[CHGNet 0.3.0 (machine-learned potential)] cubic Ag3Hg [Pm-3m, cubic]: conventional cell volume = 76.29 Å³, number of formula units Z = 1
[DFT-PBEsol] tetragonal Ti2SnZrPb2Sr2O12 [I4mm, tetragonal]: conventional cell volume = 519.8 Å³, number of formula units Z = 2
[DFT-r2SCAN] inverse Heusler Mn2CoSi [F-43m] (remark: doubtful): conventional cell volume = 196.9 Å³, number of atoms in the cell = 16, volume per atom = 12.31 Å³
[DFT-r2SCAN] CdZnAl4O8 [R3m]: conventional cell volume (hexagonal axes) = 422.9 Å³, number of formula units Z = 3
[DFT-PBEsol] orthorhombic InAu4Sb3 [Cmmm, orthorhombic]: conventional cell volume = 359.0 Å³, number of atoms in the cell = 16
[DFT-r2SCAN] monoclinic Ta32FeCa7O88 [C2, monoclinic]: conventional cell volume = 3292 Å³, number of atoms in the cell = 256
[DFT-r2SCAN] hexagonal Ni17Lu2 [P63/mmc, hexagonal]: conventional cell volume (38 atoms) = 456.8 Å³
[DFT-r2SCAN] orthorhombic In9Cu3SrBa2 [Fmm2, orthorhombic]: conventional cell volume = 1554 Å³, number of atoms in the cell = 60, volume per atom = 25.91 Å³